Compound; Symmetry; Theory; Result
Zr7Te; Fm-3m; DFT-r2SCAN; "unscreened plasma energy of free electrons 4.80 eV; lowest plasmon 17.07 eV; plasmonic quality −ε1/ε2 at 633 nm 0.15; sunlight absorbed by an opaque piece 37 %; daylight through a 10 nm film 21 %; mean interband ε2 from 800 to 2500 nm 43"
Ca2As2Te; I4/mmm; r²SCAN+rVV10; "unscreened plasma energy of free electrons 5.87 eV; least unscreened plasma energy over polarisations 0.16 eV; lowest plasmon 14.88 eV; plasmonic quality −ε1/ε2 at 633 nm 2.2; sunlight absorbed by an opaque piece 41 %"
AuSn4Te5; I4/mmm; r²SCAN+rVV10; "unscreened plasma energy of free electrons 3.86 eV; least unscreened plasma energy over polarisations 3.25 eV; lowest plasmon 15.32 eV; plasmonic quality −ε1/ε2 at 633 nm 0.57; sunlight absorbed by an opaque piece 31 %; daylight through a 10 nm film 13 %"
MgZr2Al3; R-3m; DFT-r2SCAN; "unscreened plasma energy of free electrons 2.76 eV; least unscreened plasma energy over polarisations 2.54 eV; lowest plasmon 15.66 eV; sunlight absorbed by an opaque piece 44 %; daylight through a 10 nm film 19 %; width of hyperbolic range 0.00 eV"
La2NiPdAs2; P-6m2; DFT-r2SCAN; "unscreened plasma energy of free electrons 1.92 eV; least unscreened plasma energy over polarisations 0.91 eV; lowest plasmon 13.92 eV; sunlight absorbed by an opaque piece 55 %; daylight through a 10 nm film 29 %; width of hyperbolic range 0.15 eV"
Mg4Rh7Sb6; Im-3m; DFT-r2SCAN; "unscreened plasma energy of free electrons 2.47 eV; lowest plasmon 18.09 eV; sunlight absorbed by an opaque piece 46 %; daylight through a 10 nm film 20 %; mean interband ε2 from 800 to 2500 nm 26"
Y2Pd4Al3; Cmce; DFT-r2SCAN; "unscreened plasma energy of free electrons 3.32 eV; least unscreened plasma energy over polarisations 3.20 eV; lowest plasmon 13.59 eV; plasmonic quality −ε1/ε2 at 633 nm 0.40; sunlight absorbed by an opaque piece 40 %; daylight through a 10 nm film 33 %"
SrCu2Sn2; I4/mmm; DFT-r2SCAN; "unscreened plasma energy of free electrons 5.65 eV; least unscreened plasma energy over polarisations 5.26 eV; lowest plasmon 12.43 eV; sunlight absorbed by an opaque piece 44 %; daylight through a 10 nm film 31 %; width of hyperbolic range 0.00 eV"
BaPd2BiSb; P21/m; r²SCAN+rVV10; "unscreened plasma energy of free electrons 3.93 eV; least unscreened plasma energy over polarisations 1.92 eV; lowest plasmon 11.78 eV; plasmonic quality −ε1/ε2 at 633 nm 0.71; sunlight absorbed by an opaque piece 42 %; daylight through a 10 nm film 56 %"
PdSnGe; F-43m; DFT-r2SCAN; "unscreened plasma energy of free electrons 6.55 eV; lowest plasmon 13.93 eV; plasmonic quality −ε1/ε2 at 633 nm 0.24; sunlight absorbed by an opaque piece 33 %; daylight through a 10 nm film 18 %; mean interband ε2 from 800 to 2500 nm 32"
Sc2HfPt2; P4/mbm; DFT-r2SCAN; "unscreened plasma energy of free electrons 3.00 eV; least unscreened plasma energy over polarisations 2.83 eV; lowest plasmon 11.80 eV; plasmonic quality −ε1/ε2 at 633 nm 0.36; sunlight absorbed by an opaque piece 40 %; daylight through a 10 nm film 26 %"
Cu6Zn6Sn; Immm; DFT-r2SCAN; "unscreened plasma energy of free electrons 5.22 eV; least unscreened plasma energy over polarisations 5.01 eV; lowest plasmon 13.15 eV; plasmonic quality −ε1/ε2 at 633 nm 1.2; sunlight absorbed by an opaque piece 22 %; daylight through a 10 nm film 17 %"
Sr3Pd7Al2; R-3m; DFT-r2SCAN; "unscreened plasma energy of free electrons 3.53 eV; least unscreened plasma energy over polarisations 2.95 eV; lowest plasmon 7.69 eV; plasmonic quality −ε1/ε2 at 633 nm 0.31; sunlight absorbed by an opaque piece 39 %; daylight through a 10 nm film 30 %"
ZrCo2Zn; Fm-3m; DFT-r2SCAN; "unscreened plasma energy of free electrons 3.32 eV; lowest plasmon 15.37 eV; sunlight absorbed by an opaque piece 43 %; daylight through a 10 nm film 22 %; mean interband ε2 from 800 to 2500 nm 36"
Pd6AlGe; P4/mmm; DFT-r2SCAN; "unscreened plasma energy of free electrons 3.99 eV; sunlight absorbed by an opaque piece 38 %; daylight through a 10 nm film 12 %; width of hyperbolic range 0.00 eV; mean interband ε2 from 800 to 2500 nm 35"
TiCo4Pt; F-43m; DFT-r2SCAN; "unscreened plasma energy of free electrons 3.49 eV; lowest plasmon 9.00 eV; plasmonic quality −ε1/ε2 at 633 nm 0.26; sunlight absorbed by an opaque piece 36 %; daylight through a 10 nm film 20 %; mean interband ε2 from 800 to 2500 nm 59"
NiOBr; P4/nmm; r²SCAN+U+rVV10; "unscreened plasma energy of free electrons 6.09 eV; least unscreened plasma energy over polarisations 0.06 eV; lowest plasmon 3.56 eV; width of clear window above plasmon 0.16 eV; plasmonic quality −ε1/ε2 at 633 nm 8.5; sunlight absorbed by an opaque piece 33 %"
Rh5Ir4Cu; P4/mmm; DFT-r2SCAN; "unscreened plasma energy of free electrons 7.09 eV; least unscreened plasma energy over polarisations 5.39 eV; plasmonic quality −ε1/ε2 at 633 nm 0.79; sunlight absorbed by an opaque piece 19 %; daylight through a 10 nm film 10 %; width of hyperbolic range 0.00 eV"
Ba2Pd; Pnma; DFT-r2SCAN; "unscreened plasma energy of free electrons 2.17 eV; least unscreened plasma energy over polarisations 1.54 eV; lowest plasmon 8.10 eV; sunlight absorbed by an opaque piece 50 %; daylight through a 10 nm film 44 %; width of hyperbolic range 0.00 eV"
Y3Cu2Ga9; Immm; DFT-r2SCAN; "unscreened plasma energy of free electrons 4.26 eV; least unscreened plasma energy over polarisations 3.61 eV; lowest plasmon 14.49 eV; sunlight absorbed by an opaque piece 38 %; daylight through a 10 nm film 16 %; width of hyperbolic range 0.00 eV"
BaNi5Si2; Immm; DFT-r2SCAN; "unscreened plasma energy of free electrons 3.50 eV; least unscreened plasma energy over polarisations 2.82 eV; lowest plasmon 12.83 eV; plasmonic quality −ε1/ε2 at 633 nm 0.31; sunlight absorbed by an opaque piece 41 %; daylight through a 10 nm film 29 %"
AgAu7Ga2; I4/mmm; DFT-r2SCAN; "unscreened plasma energy of free electrons 7.51 eV; least unscreened plasma energy over polarisations 7.42 eV; plasmonic quality −ε1/ε2 at 633 nm 3.7; sunlight absorbed by an opaque piece 16 %; daylight through a 10 nm film 44 %; width of hyperbolic range 0.00 eV"
Ca3Mg4Zn4; Immm; DFT-r2SCAN; "unscreened plasma energy of free electrons 4.97 eV; least unscreened plasma energy over polarisations 4.02 eV; lowest plasmon 10.97 eV; plasmonic quality −ε1/ε2 at 633 nm 0.77; sunlight absorbed by an opaque piece 23 %; daylight through a 10 nm film 30 %"
Mg5PdZn4; P4/mmm; DFT-r2SCAN; "unscreened plasma energy of free electrons 7.37 eV; least unscreened plasma energy over polarisations 6.62 eV; lowest plasmon 12.22 eV; plasmonic quality −ε1/ε2 at 633 nm 2.0; sunlight absorbed by an opaque piece 15 %; daylight through a 10 nm film 23 %"